Calculations on Sr3Ga3Ge2TaO14 (P321) with DFT-r2SCAN yield an electron DOS effective mass of 0.47 m₀, an effective conduction band density of states (300 K) of 8.1e+18 per cm³, an E_CB2 − E_CB1 of 0.87 eV, a mh of 5.0 m₀, a density of states effective mass of holes of 10 m₀ and a valence band effective density of states Nv at room temperature of 8.1e+20 per cm³.
With DFT-PBEsol, we obtain for the (010) surface of Zr2Ti3N5 (Immm) (6.6 Å film) a surface energy σ of 1.50 J m-2.
Calculations on AgCuHgSiSe4 (I-4) with HSE06 with spin–orbit coupling yield an undoped a-axis Seebeck coefficient at 600 K of -502 μV/K, an undoped a-axis Seebeck coefficient at 900 K of -330 μV/K, a Seebeck coefficient Sc of the undoped material at 600 K of -454 μV/K and a Seebeck coefficient Sc of the undoped material at 900 K of -292 μV/K.
With DFT-r2SCAN, we obtain for Y2ScS3 (P63/mmc) a charge-current spin polarization Pj (majority spin positive) of 0.00 %, a minimum directional plasma frequency of 3.86 eV, a highest Drude plasma frequency along any direction of 4.42 eV, a resistivity–mean free path product of 16.3 10⁻¹⁶ Ω m², a ρλ along the best axis of 13.7 10⁻¹⁶ Ω m² and a resistivity–mean free path product along the least favorable axis of 18.0 10⁻¹⁶ Ω m².